Simulation summary

formula & space group & system & functional & remark & net magnetization [μB/atom] \\
\hline
orthorhombic LaNi12B6 & No. 36 & - & HSE06 hybrid DFT & - & 0.0 \\
SrPb3S4 & R-3m & - & HSE06 hybrid DFT & - & 0.0 \\
monazite holmium phosphate & - & - & HSE06 hybrid DFT & 4f moments left out & 0.0 \\
rhombohedral Al3CrO6 & No. 146 & - & r²SCAN+U & - & 0.0 \\
hexagonal SrIn12O19 & No. 194 & - & r2SCAN meta-GGA & - & 0.0 \\
triclinic Ni10SiGe & No. 2 & - & WC & - & 0.0 \\
CoTcCl6 & C2/m & - & r²SCAN+U+rVV10 & - & 0.0 \\
rhombohedral ScTi2VO6 & No. 146 & R3 order with 88% unlike pairs & HSE06 hybrid DFT & doubtful: the run may have ended in a false, metastable or unconverged electronic or spin state & 0.2 \\
tetragonal Li2MgGeTe4 & No. 121 & - & HSE06 hybrid DFT & - & 0.0 \\
Au2CoSn & F-43m & - & BEEF-vdW & - & 0.4 \\
monoclinic NbVS5 & No. 11 & - & r²SCAN+rVV10 & - & 0.2 \\
tetragonal Y2NbPt3Ge4 & No. 115 & - & r2SCAN meta-GGA & - & 0.0 \\